First-principles data

When Sr2PdTiO6 (P2_1/c) is calculated with r2SCAN with spin–orbit coupling, the SOC-induced valence-band spin splitting is 0.00 meV, the linear-in-k valence-band spin-splitting parameter is 0.00 eV Å, the conduction-band spin splitting Δc is 0.00 meV and the conduction band spin splitting parameter αc is 0.00 eV Å. We ran LDA+U on gamma-CuBr (F-43m) and found that its arithmetic mean of the Voigt and Reuss shear moduli is 12.64 GPa, its E_Hill is 35.30 GPa, its C11 is 65.99 GPa, its C12 is 52.34 GPa and its C44 is 19.07 GPa. In experiments on it, the C11 is 43.5 GPa, the C12 is 34.9 GPa and the C44 is 14.7 GPa. We ran GGA-PBEsol on MgNi4Ga3 (R-3m) and found that its density is 7.97 g cm⁻³, its energy above the lowest-energy combination of other phases is 23 meV/atom and its DOS at EF is 0.42 per eV per atom. When Pd31Se6 (Cmm2) is calculated with r2SCAN+rVV10, the atomic volume is 16.8 Å3/atom. We ran PET-OMAD-S (machine-learned potential) on RbTlIn2Cl4 (P2/m) and found that its compression modulus is 22 GPa. When MnHfV2O6 (P1) is calculated with r2SCAN+U, the effective valence band density of states (300 K) is 2.9e+20 cm⁻³, the VB1–VB2 splitting in the spin channel of the VBM is 0.09 eV and the energy offset to the valence-band maximum of the other spin channel is 0.77 eV. We ran r²SCAN on LaYZn2Ga2 (P-3m1) and found that its EFG Vzz (La) is -4.31 ×10²¹ V/m², its EFG asymmetry parameter η at the La site is 0.00, its La NQCC (absolute value) is 21.5 MHz, its highest zero-field quadrupole resonance frequency of the La nuclei is 4.60 MHz, its EFG Vzz (Y) is -0.75 ×10²¹ V/m² and its EFG asymmetry parameter η at the Y site is 0.00. When stillwellite-type barium borophosphate is calculated with r²SCAN, the ordinary refractive index is 1.653 and the refractive index nc (E ∥ c) is 1.682. When La6Co2Ge (Immm) is calculated with r²SCAN, the mean Bader atomic volume of lanthanum is 28.4 Å3, the mean Bader atomic volume of cobalt is 22.7 Å3 and the mean Bader atomic volume of germanium is 35.4 Å3. We ran r²SCAN on Y4PdS3 (Cmmm) and found that its rigidity modulus is 45.4 GPa, its E-modulus is 116 GPa, its Poisson ratio (ν) is 0.28, its density is 5.27 g cm⁻³, its B is 87.1 GPa and its elastic anisotropy (universal index) is 0.75. We ran r2SCAN+D4 on baddeleyite (zirconium(IV) oxide) and found that its formation energy is -3.80 eV per atom. When it is measured, the formation enthalpy is -258.2 kcal/mol, or -3.732 eV/atom (baddeleyite). We ran r²SCAN on Ti4CSb2P (P-3m1) and found that its interband imaginary permittivity ε″ at 0.5 eV is 48, its interband imaginary permittivity ε″ at 0.75 eV is 39, its interband imaginary permittivity ε″ at 1 eV is 38, its interband imaginary permittivity ε″ at 1.25 eV is 36, its interband imaginary permittivity ε″ at 1.5 eV is 28 and its interband imaginary permittivity ε″ at 2 eV is 16. When Cs2SnI3Cl (Immm) is calculated with HSE, the calculated min. direct gap is 1.37 eV, the calculated band-gap energy (incl. SOC) is 1.25 eV and the calculated lowest direct bandgap including spin-orbit interaction is 1.25 eV. When TiCoGe (P-62m) is calculated with r²SCAN, the rigidity modulus is 85.8 GPa, the E-modulus is 220 GPa, the Poisson ratio (ν) is 0.28, the density is 7.27 g cm⁻³, the B is 168 GPa and the elastic anisotropy (universal index) is 0.42. We ran GGA-PBEsol on LiSrZnF6 (P312) ((0001) biaxial strain, ε = +0.75%) and found that its lowest q = 0 optical phonon frequency ν_opt (minus sign if imaginary) is 79.69 cm⁻¹. When La5PTe5 (C2/m) is calculated with r2SCAN+rVV10, the Re(ε) at 633 nm is 7.9 and the dielectric loss factor ε″ at 633 nm wavelength is 2.0.